Calculated properties

Within r2SCAN meta-GGA, hexagonal ZnPtSc (P6̄2m) is found to have a density of states within about 0.4 eV of the Fermi energy of 0.649 states/eV per atom, an isotropic shear modulus μ (Hill approximation) of 29.05 GPa, an aggregate Young's modulus Y (VRH) of 81.07 GPa, an elastic modulus C11 of 174.2 GPa, an elastic modulus C12 of 115.3 GPa and an elastic modulus C13 of 115.7 GPa.

La12ZnAl3 (P4/mmm) was studied in r2SCAN meta-GGA, where its average La Bader charge equals 0.51 e, its average Zn Bader charge equals -1.36 e and its average Al Bader charge equals -1.58 e.

orthorhombic ScCa₃Te₄ (Cmmm) was studied in r²SCAN+rVV10, where its Ca 3d PDOS at EF (states/eV/Ca atom) equals 0.23, its Sc 3d PDOS at EF (states/eV/Sc atom) equals 1.74, its Te 5s PDOS at EF (states/eV/Te atom) equals 0.002 and its Te 5p PDOS at EF (states/eV/Te atom) equals 0.036.

Within r2SCAN meta-GGA, orthorhombic Rh₂Y₃Si₃ (Cmcm) is found to have a crystallographic density Dx of 6.04 g/cm3, a formation energy with respect to competing phases of 5 meV per atom, an E_coh per atom of 5.71 eV/atom and a N(EF) of 0.47 per eV per atom.

Within PET-OMAD-S (machine-learned potential), tetragonal Zn₃BeS₄ (I4̄2m) is found to have an incompressibility of 80 GPa.

Cd2HgZnSe4 (Cm) was studied in DFT-LDA, where its atomic volume equals 26 A^3/atom.

Within M08-HX, tetragonal AgBSe₂ (I4̄2d) is found to have a theoretical min. direct gap of 4.678 eV.

Within r²SCAN+rVV10, tetragonal GaCd₂LiSe₄ (I4̄) is found to have a nearest-neighbour bond length d(Ga–Se) of 2.41 Å, a nearest-neighbour bond length d(Li–Se) of 2.49 Å and a nearest-neighbour bond length d(Cd–Se) of 2.64 Å.

Within r2SCAN meta-GGA, tetragonal Rh₂FeMg (P4/mmm) is found to have a volume-normalized absorption cross section of a small nanosphere in water (400–700 nm) of 12 μm²/μm³ and a volume-normalized absorption cross section of a small nanosphere in water (700–1350 nm) of 4.1 μm²/μm³.

triclinic TaTe₂Br₆ (P1̄) was studied in r²SCAN+rVV10 shifted to the HSE06 gap, where its theoretical onset–gap separation (E_onset − E_gap) equals 0.06 eV, its lowest photon energy with direct absorption coefficient α_dir ≥ 10 μm⁻¹ equals 1.56 eV, its optical absorption coefficient for vertical transitions at a wavelength of 589 nm equals 8.9 per μm and its limiting efficiency of a 0.5-micrometre-thick solar cell based on the direct absorption spectrum equals 31.7 %.

Within r2SCAN meta-GGA, CaLa2MgRu (P4/mmm) is found to have an average atomic basin volume of calcium from Bader analysis of 26.0 Å^3, an average atomic basin volume of lanthanum from Bader analysis of 32.8 Å^3, an average atomic basin volume of magnesium from Bader analysis of 18.5 Å^3 and an average atomic basin volume of ruthenium from Bader analysis of 48.6 Å^3.

Within r²SCAN+rVV10, monoclinic C₁₂H₁₆N₃O₂ (C2/c) is found to have an oxygen site moment of 0.18 μB.

SrNd3Te4 (R-3m) was studied in r2SCAN meta-GGA, where its reflectance difference between polarizations at 633 nm equals 21 points, its average interband ε2 from 800 to 2500 nm equals 18.0, its volume-normalized absorption cross-section of a small spherical particle in water, averaged over λ = 700–1350 nm equals 27.6 μm² per μm³ and its volume-normalized absorption cross-section of a small spherical particle in water, averaged over λ = 400–700 nm equals 12.9 μm² per μm³.

Cd substituting for Mg in half-Heusler MgNiSb (F-43m) (6.25% Cd) was studied in DFT (PBEsol), where its density of states within about 0.4 eV of the Fermi energy equals 0.481 states/eV per atom.

Within r²SCAN+U+rVV10, monoclinic ordered K₀.₅Na₀.₅CoCl₃ (C2/c) is found to have an atomic volume of 27 A^3/atom.

Within HSE06 hybrid DFT, NbPdGe (I4mm) is found to have a density of states within about 0.2 eV of the Fermi energy of 0.495 states/eV per atom and a ⟨vF⟩ of 4.573 10⁵ m/s.

Sb-121 Moessbauer spectrometry of monoclinic PtPdSb₆ (C2/m) was studied in r²SCAN+rVV10, where its average isomer shift relative to InSb equals -1.54 mm/s.

Within r²SCAN with spin–orbit coupling, lapieite (NiCuSbS₃) (remark: The undoped crystal's own electrons and holes change the coefficient by 10 μV/K or more up to 10¹⁹ per cm³ at 600 K and up to 10²⁰ at 900 K, and the second set's often at heavier doping and lower temperature too. Those values hang on the gap, and on giving electrons and holes the same relaxation time. r2SCAN usually makes a gap too narrow) is found to have a relaxation-time-normalized electrical conductivity of the undoped crystal parallel to the c axis at 300 K of 0.00028 ×10¹⁸ per Ω m s, a relaxation-time-normalized electrical conductivity of the undoped crystal parallel to the c axis at 600 K of 0.11 ×10¹⁸ per Ω m s and a relaxation-time-normalized electrical conductivity of the undoped crystal parallel to the c axis at 900 K of 0.97 ×10¹⁸ per Ω m s.

RaBiO(BO3) (Pnma) was studied in r2SCAN meta-GGA, where its electric field gradient Vzz at B equals 3.07 ×10²¹ V/m², its EFG asymmetry parameter η at the B site equals 0.09, its B NQCC (absolute value) equals 3.01 MHz and its maximum boron nuclear quadrupole resonance (NQR) frequency equals 1.51 MHz.

Within HSE06 hybrid DFT, the (001) surface of WSi (P4/nmm) (11.2 Å film) is found to have a theoretical VBM–CBM gap of 0.0 eV.

hexagonal TbPrH₂Cl₄ (P6̄m2) was studied in r²SCAN+rVV10, where its electron density-of-states effective mass equals 5.9 m_0, its Nc at 300 K equals 3.6e+20 cm⁻³, its energy offset of the second conduction band from the first equals 0.00 eV, its mh* equals 4.4 m_0, its density-of-states mass md* for holes equals 4.5 m_0 and its effective density of states for holes at T = 300 K equals 2.4e+20 cm⁻³.

Within DFT (PBEsol), monoclinic ordered Hf₀.₂₅Zr₀.₅Ti₀.₂₅O₂ (Pm) is found to have a lowest Γ-point phonon frequency excluding acoustic modes (imaginary reported as negative) of 18.33 cm-1, a mean electronic dielectric constant ε∞ of 3.412 and an isotropically averaged refractive index n(λ → ∞) of 1.847.

amorphous 82SiO₂–18CaO (mol%) was studied in r²SCAN+rVV10 (remark: a learned potential made the glass), where its dens. equals 2.428 g/cm3, its modulus of elasticity equals 69.225 GPa, its ⟨CN_cation⟩ equals 4.292, its mean bond length equals 1.792 Å and its formation energy E_f equals -3.042 eV/atom.

orthorhombic CuGeIrS₄ (Imma) was studied in r²SCAN with spin–orbit coupling (remark: The undoped crystal's own electrons and holes change the coefficient by 10 μV/K or more up to 10¹⁹ per cm³ at 900 K, and the second set's often at heavier doping and lower temperature too. Those values, of which some even have their sign reversed, hang on the gap, and on giving electrons and holes the same relaxation time. r2SCAN usually makes a gap too narrow. HSE06 gives these bands a gap of 1.37 eV), where its intrinsic electrical conductivity divided by the relaxation time at 600 K equals 0.0032 ×10¹⁸ per Ω m s and its intrinsic electrical conductivity divided by the relaxation time at 900 K equals 0.077 ×10¹⁸ per Ω m s.